First-principles data

## SbSiI7 [P-3]
r2SCAN+rVV10 results
density: 4.46 g/cm³
energy above competing phases: 22 meV/atom
cohesive energy: 2.34 eV/atom

## ZnO [P6₃mc]
HSE06 results
calculated least direct gap: 2.46 eV
lab value: ZnO (wurtzite, P63mc): band gap 3.2 eV

## AuCaSb [F4̄3m]
LDA results
remark: without LO-TO splitting
highest zone-center phonon: 205 cm⁻¹

## Cu₂AgRu [I4̄m2]
PBEsol results
lowest optical phonon at the zone centre (negative if imaginary): 141.0 cm⁻¹

## Zn₄TlAsSe₄ [Imm2]
r2SCAN+rVV10 results
density: 5.94 g/cm³
energy above competing phases: 69 meV/atom
cohesive energy: 2.90 eV/atom

## Pb₂MgCa [P4/mmm], wavelength: 633, thickness: 10
PBEsol results
least plasma energy over polarisations: 6.32 eV
reflectance at 633 nm: 73 %
plasmonic quality −ε1/ε2 at 633 nm: 1.27
lightness L*: 85
redness a*: 3
yellowness b*: 6

## Al₂W₃Nb₃ [R32]
PBEsol results
volume: 16.0 Å³ per atom

## KPO₃ [R3m]
HSE06 results
calculated band gap: 5.06 eV

## Li2AuSn [F-43m], at 16 GPa
PBEsol results
remark: without LO-TO splitting
highest zone-center phonon: 428 cm⁻¹

## LiPdIn2 [Fm-3m]
LDA results
volume: 16.6 Å³ per atom

## antifluorite K₂Te, under biaxial strain of -1% in the (001) plane
PBEsol results
bulk modulus: 16 GPa

## GaAs doped to 10^19.25 cm⁻³ with zinc, grown at 875 °C in 10^−1 bar of hydrogen with the anion chemical potential a fraction 0.5 of the way from the anion-poor to the anion-rich limit, and subsequently annealed at 475 °C
HSE (33% exact exchange) defect and phase energies in mass action results
remark: in holes, at the solubility limit
log10 of the doping limit per cm³: 20.04

## Na3Li4Cu2Cl11 [P-1]
r2SCAN results
formation energy: -1.64 eV per atom

## TiSiO₄ [I4̄m2]
PBEsol results
bulk modulus: 117 GPa

## InY₃N₄ [R3̄m], under biaxial strain of -2.4% in the (0001) plane
PBE results
strain normal to the (0001) plane: 1.275 %

## PbCsH₃ [Pm3̄m]
r2SCAN results
density: 5.72 g/cm³
energy above competing phases: 190 meV/atom
cohesive energy: 2.07 eV/atom